Calculated properties

Sb2Se3 (space group #12) | r²SCAN+D3(BJ) | highest zone-center phonon frequency of the computed cell: 211.8 cm^-1
Ra2Be4As3P (space group #38) | HSE | highest zone-center phonon frequency of the computed cell: 539.2 cm^-1 | energy of mixing ΔE_mix (reference states: RaBe2P2 and RaBe2As2, both in space group I4/mmm): 2.019 meV atom⁻¹
ZrGeO4 (space group #65) | GGA-PBEsol | highest zone-center phonon frequency of the computed cell: 781.0 cm^-1 | mh* (harmonic average over directions): 1.699 mₑ
SrO2 (space group Pna21) | CAM-B3LYP | highest zone-center phonon frequency of the computed cell: 945.1 cm^-1
Na2CuAg3Cl6 (space group #5) | r²SCAN | highest zone-center phonon frequency of the computed cell: 236.1 cm^-1
ZrV2O (space group #65) | PET-OMat-S (machine-learned potential) | highest zone-center phonon frequency of the computed cell: 492.5 cm^-1
ZnCdO2 (space group P-6m2) | PET-OMat-S (machine-learned potential) | highest zone-center phonon frequency of the computed cell: 526.0 cm^-1
TbCo2Si2 (space group #139) | PET-OMat-S (machine-learned potential) | highest zone-center phonon frequency of the computed cell: 408.3 cm^-1
SnGe3O4 (space group #1) | r²SCAN+rVV10 | highest zone-center phonon frequency of the computed cell: 595.7 cm^-1 | energy of mixing ΔE_mix (reference states: GeO and SnO, both in space group Pca21): -8.832 meV atom⁻¹
NiIn (space group #194) | MACE-MPA-0 (machine-learned potential) | highest zone-center phonon frequency of the computed cell: 199.1 cm^-1
Rb3Cu2I5 (space group #71) | r²SCAN | highest zone-center phonon frequency of the computed cell: 163.2 cm^-1
CsK2LaI6 (space group #146) | r²SCAN | highest zone-center phonon frequency of the computed cell: 132.8 cm^-1
Ba2CaSnS4 (space group #10) | r²SCAN | highest zone-center phonon frequency of the computed cell: 238.7 cm^-1
Sc6AlFeO2 (space group #225) | r²SCAN (remark: doubtful: the result may have an error that comes from the set-up or the analysis) | highest zone-center phonon frequency of the computed cell: 477.5 cm^-1
Al2O3 (space group Pbcn) | GGA-PBEsol | highest zone-center phonon frequency of the computed cell: 786.0 cm^-1
Ba4NaCuO6 (space group #12) | r²SCAN | highest zone-center phonon frequency of the computed cell: 588.2 cm^-1
In5P3SO2 (space group #25) | r²SCAN (remark: doubtful: differences from other cells or methods may come from unequal k-meshes, smearings or other settings) | highest zone-center phonon frequency of the computed cell: 513.9 cm^-1
InGaSbP (space group #8) | r²SCAN | highest zone-center phonon frequency of the computed cell: 340.7 cm^-1 | energy of mixing ΔE_mix (reference states: InGaP2 and InGaSb2, both in space group Cm): 49.40 meV atom⁻¹
Sr3CaHg2Ge2 (space group #115) | r²SCAN | highest zone-center phonon frequency of the computed cell: 164.7 cm^-1 | energy of mixing ΔE_mix (reference states: Sr2HgGe and Ca2HgGe, both in space group Fm-3m): 7.097 meV atom⁻¹
cubic BaSnO3 (space group Pm-3m) | GGA-PBEsol | highest zone-center phonon frequency of the computed cell: 743.3 cm^-1
Sr2Pd2SbAs (space group #12) | r²SCAN | highest zone-center phonon frequency of the computed cell: 225.7 cm^-1 | energy of mixing ΔE_mix (reference states: SrPdSb and SrPdAs, both in space group P63/mmc): 7.047 meV atom⁻¹
InGaAlPTe3 (space group #8) | DFT-LDA (remark: doubtful: differences from other cells or methods may come from unequal k-meshes, smearings or other settings) | highest zone-center phonon frequency of the computed cell: 386.2 cm^-1
Ca2SeF2 (space group #164) | r²SCAN | highest zone-center phonon frequency of the computed cell: 318.6 cm^-1